Computed values

Ga1 Mg5 Sn1 in P4/mmm, No. 123 / DFT (r2SCAN) / σ_abs/V for a small spherical nanoparticle in water at λ = 400–700 nm 6.7 μm²/μm³ / σ_abs/V for a small spherical nanoparticle in water at λ = 700–1350 nm 3.3 μm²/μm³
Ta(NH3)3F5 in P21/c / r2SCAN+rVV10 / occupation n_5d per Ta atom 2.1 / occupied Ta 5d band centre relative to the VBM -3.48 eV / occupation n_2p per N atom 4.3 / occupied N 2p band centre relative to the VBM -3.75 eV / occupation n_1s per H atom 0.4 / occupied H 1s band centre relative to the VBM -5.08 eV
SrBi2Al2O7 in R32 / DFT (r2SCAN) / DOS effective mass md* of the conduction band 3.5 m0 / effective conduction band density of states (300 K) 1.6e+20 per cm³ / E_CB2 − E_CB1 1.14 eV / hole effective mass 13 m0 / hole density-of-states effective mass 21 m0 / effective density of states in the valence band at 300 K 2.4e+21 per cm³
He in Fm-3m, No. 225 / r2SCAN+rVV10 / E_hull 0.0 meV/atom / cohesion energy 0.00 eV per atom / calculated density 0.10 g/cm³
Ba2 Ca1 F12 Ni3 in R-3m, No. 166 / r2SCAN+U / E_VBM − E_VBM(opposite spin) 0.17 eV / opposite-spin conduction band edge above the CBM 0.19 eV
Ru2 Ta5 V5 in Pmmm, No. 47, superlattice with a 1 + 1 repeat / hybrid DFT (HSE06) / ΔHf -0.20 eV per atom
Ac1 Cl2 H1 in P21/m, No. 11 / DFT (r2SCAN) / E_hull 21 meV/atom / cohesion energy 4.25 eV per atom / calculated density 5.10 g/cm³ / formation enthalpy with spin-orbit coupling -2.131 eV per atom
Cs1 I5 Ra2 in Immm, No. 71 / r2SCAN+rVV10 / cell volume per atom 50.9 Å³ per atom